crystal  space group  method  result
ordered In₀.₇₅Ga₀.₂₅P₀.₇₅As₀.₂₅  Pm  vdW-DF-cx  unit cell volume (8 atoms) 204.1 Å³
Na₂Mo₃Te₃O₁₆  C2  r²SCAN  conventional cell volume (Z = 2) 675.4 Å³; volume per atom 14.07 Å³
GaN  P6₃/mmc  rev-vdW-DF2  unit cell volume (4 atoms) 63.25 Å³
SrInN  P4/nmm  r²SCAN  unit cell volume (6 atoms) 125.0 Å³
Nb₂Re₂Se₅Te₃  P3m1  rev-vdW-DF2  unit cell volume 274.7 Å³; number of formula units Z 1
AuInO₂  R3̄m  r²SCAN  volume of the unit cell (hexagonal axes) 177.0 Å³; number of formula units Z 3; volume per atom 14.75 Å³
KZnP  P6₃/mmc  GGA-PBEsol  unit cell volume 142.4 Å³; number of atoms in the cell 6
Y₄NCl₅  C2/m  vdW-DF3-opt2  volume of the unit cell 437.8 Å³; number of formula units Z 2